Simulation summary

MACE-MPA-0 (machine-learned potential) predicts that Ba7Y3O2 (Cmmm, #65) has a cell volume of 920.5 Å³ and a number of formula units Z of 2. MACE-MPA-0 (machine-learned potential) predicts that MoP2 (C2/m, #12) has a volume of the unit cell of 177.7 Å³ and a number of formula units Z of 4. r2SCAN+U gives LiLa2CoO6 (R-3) a conventional cell volume (hexagonal axes) of 335.1 Å³ and a number of atoms in the cell of 30. revPBE gives PdNiGeSi (Pmn21) a cell volume (Z = 2) of 117.5 Å³. r2SCAN+U gives VF2 (P-3m1, #164) a volume of the unit cell of 38.46 Å³ and a number of formula units Z of 1. PET-OMat-S (machine-learned potential) gives PtCuAl2 (P4/mmm, #123) a volume of the conventional unit cell (4 atoms) of 56.14 Å³. rigid-ion Morse (force field) gives cubic SrTiO3 (Pm-3m, #221) a unit-cell volume of 60.36 Å³ and a number of formula units Z of 1. TPSS gives Mo3W2Ru (P4/mmm, #123) a volume of the unit cell of 92.57 Å³ and a number of formula units Z of 1. DFT-r2SCAN gives BaCaGa4O8 (Imm2) a unit cell volume of 391.2 Å³ and a number of formula units Z of 2. PET-OMat-S (machine-learned potential) predicts that LuAu2B2C (I4/mmm, #139) has a unit cell volume of 164.4 Å³ and a number of atoms in the cell of 12. DFT-r2SCAN predicts that AgGeIO6 (P-31c, #163) has a volume of the conventional unit cell (18 atoms) of 231.8 Å³. HSE06+D3 gives ferroelectric NaNO2 a cell volume V of 102.2 Å³ and a number of atoms in the cell of 8.